First-principles data

* Ag₅Pt₅Ca₂ (Pmmm, No. 47): r²SCAN avg. Bader vol. (Ca) 14.3 Å³, avg. Bader vol. (Pt) 22.3 Å³, avg. Bader vol. (Ag) 18.2 Å³
* Hf₅MnN₆ (C2/m, No. 12): r²SCAN avg. Bader vol. (Mn) 9.5 Å³, avg. Bader vol. (Hf) 10.9 Å³, avg. Bader vol. (N) 12.3 Å³
* AlFeCoSe₄ (P4₁22, No. 91): r²SCAN avg. Bader vol. (Co) 10.5 Å³, avg. Bader vol. (Fe) 14.6 Å³, avg. Bader vol. (Al) 5.5 Å³, avg. Bader vol. (Se) 26.7 Å³
* Zn₄Ag₃MgLa₂ (P4̄m2, No. 115): r²SCAN avg. Bader vol. (La) 24.1 Å³, avg. Bader vol. (Mg) 7.8 Å³, avg. Bader vol. (Ag) 24.9 Å³, avg. Bader vol. (Zn) 20.7 Å³